First-principles data

With r2SCAN+rVV10, we obtain for amorphous Sn38In32Si30 oxide (remark: a learned potential made the glass) an average In Born effective charge Z* of 3.28 e, an average O Born effective charge Z* of -1.93 e, an average Si Born effective charge Z* of 3.33 e and an average Sn Born effective charge Z* of 3.96 e.

With r2SCAN+rVV10, we obtain for Si0.81La0.14Al0.05O0.65N0.83 glass (remark: a learned potential made the glass) an average Al Born effective charge Z* of 2.80 e, an average La Born effective charge Z* of 4.00 e, an average N Born effective charge Z* of -2.38 e, an average O Born effective charge Z* of -2.03 e and an average Si Born effective charge Z* of 3.22 e.

Calculations on Si0.51La0.3Zr0.19O1.02N0.55 glass with r2SCAN+rVV10 (remark: a learned potential made the glass) yield an average La Born effective charge Z* of 4.12 e, an average N Born effective charge Z* of -2.66 e, an average O Born effective charge Z* of -2.27 e, an average Si Born effective charge Z* of 3.27 e and an average Zr Born effective charge Z* of 4.65 e.

Calculations on MgO–Al2O3–SiO2 glass (45 mol% MgO, 18.3 mol% Al2O3, 36.7 mol% SiO2) with r2SCAN+rVV10 (remark: a learned potential made the glass) yield an average Al Born effective charge Z* of 2.65 e, an average Mg Born effective charge Z* of 2.02 e, an average O Born effective charge Z* of -1.74 e and an average Si Born effective charge Z* of 3.05 e.

With r2SCAN+rVV10, we obtain for amorphous Ge27S50Te23 (remark: a learned potential made the glass) an average Ge Born effective charge Z* of 2.58 e, an average S Born effective charge Z* of -1.41 e and an average Te Born effective charge Z* of -0.02 e.

Calculations on Sb42Te58 glass (at.%) with r2SCAN+rVV10 (remark: a learned potential made the glass) yield an average Sb Born effective charge Z* of 3.18 e and an average Te Born effective charge Z* of -2.30 e.

Calculations on Ta2O5–Al2O3–Nb2O5–SiO2 glass (56.5 mol% Ta2O5, 17.6 mol% Al2O3, 11.1 mol% Nb2O5, 14.8 mol% SiO2) with r2SCAN+rVV10 (remark: a learned potential made the glass) yield an average Al Born effective charge Z* of 3.22 e, an average Nb Born effective charge Z* of 6.18 e, an average O Born effective charge Z* of -2.29 e, an average Si Born effective charge Z* of 3.72 e and an average Ta Born effective charge Z* of 5.79 e.

Calculations on Ge28As29Se43 glass (at.%) with r2SCAN+rVV10 (remark: a learned potential made the glass) yield an average As Born effective charge Z* of 0.21 e, an average Ge Born effective charge Z* of 2.14 e and an average Se Born effective charge Z* of -1.51 e.

With r2SCAN+rVV10, we obtain for amorphous Al50Si50 oxynitride with 7% N (remark: a learned potential made the glass) an average Al Born effective charge Z* of 2.75 e, an average N Born effective charge Z* of -2.04 e, an average O Born effective charge Z* of -1.74 e and an average Si Born effective charge Z* of 3.19 e.

Calculations on amorphous Al68Hf20Nb12 oxide with r2SCAN+rVV10 (remark: a learned potential made the glass) yield an average Al Born effective charge Z* of 2.98 e, an average Hf Born effective charge Z* of 4.75 e, an average Nb Born effective charge Z* of 5.36 e and an average O Born effective charge Z* of -2.10 e.

Calculations on Al2O3–SiO2 glass (41.8 mol% Al2O3, 58.2 mol% SiO2) with r2SCAN+rVV10 (remark: a learned potential made the glass) yield an average Al Born effective charge Z* of 2.72 e, an average O Born effective charge Z* of -1.70 e and an average Si Born effective charge Z* of 3.15 e.

Calculations on Ge43Si17Se40 glass (at.%) with r2SCAN+rVV10 (remark: a learned potential made the glass) yield an average Ge Born effective charge Z* of 0.98 e, an average Se Born effective charge Z* of -1.73 e and an average Si Born effective charge Z* of 1.66 e.